We ran HSE on intermetallic Hf$_{2}$Ti$_{3}$Mn (R$\bar{3}$m) and found that its volume of the unit cell (hexagonal axes) is 312.7 Å³, its number of atoms in the cell is 18 and its volume per atom is 17.37 Å³.

When the gold tantalum niobium sulfide Au$_{6}$TaNbS$_{8}$ (P$\bar{4}$m2) is calculated with AM05, the conventional cell volume is 404.4 Å³, the number of formula units Z is 1 and the volume per atom is 25.27 Å³.

We ran r²SCAN on the mercury indium telluride Hg$_{3}$In$_{2}$Te$_{6}$ (C2) and found that its unit cell volume (Z = 2) is 786.3 Å³.

We ran r²SCAN on the molybdenum iron arsenide MoFeAs$_{2}$ (P2$_{1}$/m) and found that its unit cell volume (Z = 2) is 124.6 Å³.

We ran r2SCAN+D4 on Li5H3(OH)2 (I4/mmm) and found that its cell volume V is 187.9 Å³ and its number of atoms in the cell is 24.

We ran r²SCAN on CrB-type NbB and found that its unit cell volume (Z = 4) is 91.26 Å³.

We ran GGA-PBEsol on As3 B1 Ga2 (P3m1) and found that its cell volume V is 117.6 Å³, its number of formula units Z is 1 and its volume per atom is 19.59 Å³.

When HfZr2TiO8 (Amm2) is calculated with MACE-MPA-0 (machine-learned potential), the cell volume is 272.0 Å³ and the number of atoms in the cell is 24.

We ran rev-vdW-DF2 on Bi6 S4 Se2 Te3 (Cm) and found that its conventional cell volume (Z = 2) is 893.1 Å³.

We ran GGA-PBE on the magnesium beryllium fluoride MgBeF$_{4}$ (Pmn2$_{1}$) and found that its volume of the conventional unit cell is 128.0 Å³ and its number of formula units Z is 2.

We ran PBE+D3(BJ) on BiSbSTe2 (R3m) and found that its cell volume V (hexagonal axes) is 443.4 Å³ and its number of atoms in the cell is 15.

We ran r²SCAN on Al1 O6 Sb1 Sr2 (R$\bar{3}$) and found that its unit cell volume (hexagonal axes) is 351.9 Å³ and its number of atoms in the cell is 30.

We ran EAM (force field) on intermetallic Pt$_{2}$Ni (C2/m) and found that its unit-cell volume (12 atoms) is 161.8 Å³.

We ran r2SCAN+U on the barium lanthanum manganese oxide BaLa$_{2}$Mn$_{2}$O$_{7}$ (I4/mmm) and found that its cell volume V (24 atoms) is 321.8 Å³.

When As1 Bi1 Se1 Te2 (R$\bar{3}$m) is calculated with SCAN+rVV10, the conventional cell volume (hexagonal axes) is 879.6 Å³, the number of formula units Z is 6 and the volume per atom is 29.32 Å³.

When intermetallic LaAuAl$_{3}$ (I4mm) is calculated with GGA-PBEsol, the cell volume V is 204.5 Å³ and the number of atoms in the cell is 10.

When Ca4CrO6 (C2/c) is calculated with PBE+U, the unit cell volume is 557.9 Å³ and the number of atoms in the cell is 44.

We ran r2SCANh on the copper zinc platinum oxide Cu$_{5}$ZnPt$_{2}$O$_{8}$ (Immm) and found that its volume of the conventional unit cell (Z = 2) is 362.9 Å³.

When the copper chromium hafnium sulfide CuCrHfS$_{4}$ (Cm) is calculated with r²SCAN, the unit cell volume is 273.4 Å³ and the number of atoms in the cell is 14.

When the hafnium zirconium sulfide Hf$_{3}$ZrS$_{8}$ (P2/m) is calculated with r²SCAN (remark: doubtful: two programs disagree under PBEsol), the unit cell volume (12 atoms) is 267.5 Å³ and the volume per atom is 22.29 Å³.

When the magnesium tantalum nitride Mg$_{3}$Ta$_{2}$N$_{4}$ (P$\bar{3}$m1) is calculated with r²SCAN, the unit cell volume is 830.9 Å³, the number of formula units Z is 8 and the volume per atom is 11.54 Å³.

We ran r²SCAN on FeNiF4 (Cmmm) and found that its volume of the conventional unit cell is 138.3 Å³ and its number of atoms in the cell is 12.

We ran r2SCANh on the calcium hafnium oxide Ca$_{4}$Hf$_{3}$O$_{10}$ (Cmce) and found that its volume of the conventional unit cell is 1006 Å³ and its number of atoms in the cell is 68.

When PdZrAs2 (P4/nmm) is calculated with r2SCAN+D3(BJ), the cell volume V is 138.5 Å³ and the number of atoms in the cell is 8.

When the tantalum nickel telluride TaNi$_{2}$Te$_{2}$ (Pnma) is calculated with r2SCAN+rVV10, the cell volume V is 396.4 Å³, the number of formula units Z is 4 and the volume per atom is 19.82 Å³.

When the hafnium tungsten vanadium oxide HfW$_{2}$VO$_{8}$ (P$\bar{4}$m2) is calculated with r²SCAN, the unit-cell volume is 144.2 Å³, the number of formula units Z is 1 and the volume per atom is 12.01 Å³.

We ran PET-OMat-S (machine-learned potential) on As3 Bi1 Mg6 (R$\bar{3}$m) and found that its cell volume V (hexagonal axes, 30 atoms) is 768.2 Å³.

We ran r²SCAN on Ba1 Fe2 Ge1 Se6 (C2/c) and found that its cell volume V (40 atoms) is 1178 Å³.

When Be2 Cd2 Hg1 S6 Zn1 (Cm) is calculated with BEEF-vdW, the unit-cell volume is 513.4 Å³, the number of formula units Z is 2 and the volume per atom is 21.39 Å³.

When BaIn2Te4 (I422) is calculated with HSE, the unit-cell volume is 536.0 Å³ and the number of atoms in the cell is 14.

When the silver palladium oxide Ag$_{2}$PdO$_{2}$ (Immm) is calculated with GGA-PBEsol, the unit cell volume (Z = 2) is 133.4 Å³.

We ran r²SCAN on ScMgZr2 (Pmm2) and found that its cell volume is 93.60 Å³, its number of formula units Z is 1 and its volume per atom is 23.40 Å³.